Simulation summary

Q: What does r2SCAN shifted to the HSE06 gap give for orthorhombic Ba2La3Cu2CmO10 in Amm2?
A: The long-wavelength index of refraction is 2.08, the electronic dielectric constant is 4.32, the index of refraction at 589 nm is 2.13, the birefringence Δn at long wavelengths is 0.028, the Δn(589 nm) is 0.042 and the νd is 30.

Q: What does r2SCAN+rVV10 give for monoclinic LaBiSe3 in P2_1/m (T/K = 300)?
A: The κL ∥ a (within one 100 nm grain) is 0.68 W/(m K), the grain-interior phonon thermal conductivity parallel to b at 100 nm grain size is 1.4 W/(m K) and the c-axis lattice thermal conductivity of a single 100 nm grain is 0.97 W/(m K).

Task: estimate the r²SCAN result for hexagonal La3WO6Cl3 in P6_3/m.
Answer: average La vibrational frequency ωav 126 1/cm, average W vibrational frequency ωav 200 1/cm, average O vibrational frequency ωav 439 1/cm and average Cl vibrational frequency ωav 177 1/cm

Task: estimate the r2SCAN+U result for orthorhombic TmCoO3.
Answer: modulus of elasticity in shear 117 GPa and elastic modulus (E) 301 GPa

Q: What does r2SCAN+U give for the (001) surface of CaTiF5 in C2/c (ending in half a plane of CaF over F)?
A: The outward relaxation of surface F atoms relative to the slab center is -0.15 Å and the outward relaxation of surface Ca atoms relative to the slab center is -1.30 Å.

Q: What does a hydrogen-like model (on r2SCAN's band mass) give for substitutional thallium on the zinc site in chalcopyrite-type ZnGeP2 (remark: a hydrogen-like estimate)?
A: The defect donor level below the conduction band edge is 0.03 eV and the depth ΔE of the deepest defect level from the closer of Ec and Ev is 0.03 eV.

Task: estimate the r2SCAN+rVV10 result for cubic HfRhPdSn in F-43m.
Answer: near-Fermi-level density of states (DOS, window half-width ≈ 0.4 eV) 0.542 states/eV per atom

Q: What does HSE06 give for orthorhombic B5N2As3 in Imm2 (remark: without LO-TO splitting)?
A: The highest phonon wavenumber at q = 0 (without LO–TO splitting) is 986 1/cm.

Task: estimate the HSE06 result for a native arsenic interstitial in orthorhombic InAsS3 in Pnma.
Answer: E(+1/+3) - E_VBM 1.59 eV and E_CBM - E(+1/+3) 0.07 eV

Task: estimate the HSE06 result for B on Ge's site next to a vacancy of Si in zinc-blende SiGe in F-43m (an ordered alloy).
Answer: net spin moment at charge +1 0 μ_B, net spin moment at charge 0 1 μ_B and net spin moment at charge -2 1 μ_B

Q: What does r²SCAN give for monoclinic Ca2Cu in C2/m?
A: The imaginary part of the dielectric constant due to interband transitions at 3 eV is 3.4 and the imaginary part of the dielectric constant due to interband transitions at 5 eV is 2.6.

Q: What does r²SCAN give for Zn5Cu4 in I4/mmm (at 12 GPa) (remark: without LO-TO splitting)?
A: The highest phonon wavenumber at q = 0 (without LO–TO splitting) is 237 1/cm.

Q: What does r2SCAN+rVV10 give for monoclinic Cs3SnSb3 in Cm?
A: The nearest-neighbour Sb–Sb distance is 2.88 Å, the dNN(Sn–Sb) is 2.88 Å, the dNN(Cs–Sn) is 3.82 Å and the dNN(Cs–Sb) is 3.84 Å.

Q: What does r²SCAN give for a random solid solution of Bi0.625Lu0.375VO4 in I4_1/amd?
A: The mixing energy is 6.8 meV per atom, the interaction parameter Ω is 0.174 eV per shared site, the calculated density is 6.28 g/cc and the (V − V_Vegard)/V_Vegard is 0.0 %.

Q: What does r²SCAN give for cubic NiAlSn in F-43m?
A: The ε1 at 633 nm is 5.3 and the ε″(633 nm) is 6.8.

Task: estimate the r2SCAN+SOC result for holes in orthorhombic CdSnSbAs in I2_12_12_1 (remark: The undoped crystal's own electrons and holes change the coefficient by 10 μV/K or more up to 10¹⁹ per cm³ at 300 K, up to 10¹⁹ at 600 K and up to 10²⁰ at 900 K, and the second set's often at heavier doping and lower temperature too. Those values, of which some even have their sign reversed, hang on the gap, and on giving electrons and holes the same relaxation time. r2SCAN usually makes a gap too narrow. HSE06 gives these bands a gap of 0.01 eV).
Answer: maximum power factor divided by relaxation time at 300 K with a Seebeck coefficient magnitude of at least 100 μV/K 4.1 ×10¹⁰ W/(m K² s), maximum power factor divided by relaxation time at 600 K with a Seebeck coefficient magnitude of at least 100 μV/K 16 ×10¹⁰ W/(m K² s) and maximum power factor divided by relaxation time at 900 K with a Seebeck coefficient magnitude of at least 100 μV/K 39 ×10¹⁰ W/(m K² s)